DFT results

TM predicts that Sc4C3P [#166] has a volume of the conventional unit cell (hexagonal axes) of 337.4 Å³ and a number of atoms in the cell of 24.

PET-OMAD-S (machine-learned potential) gives Ta4WVC6 (tantalum tungsten vanadium carbide) [#156] a volume of the conventional unit cell (Z = 1) of 125.7 Å³ and a volume per atom of 10.47 Å³.